First-principles data

[HSE] zincblende AlN, temperature: 300: c-axis lattice thermal conductivity at 300 K from the Boltzmann transport equation with HSE06 = 313.47 W/(m K) [expt.: AlN (wurtzite, P63mc): thermal conductivity 2.85 W/(cm K) (300 K, highest measured value)]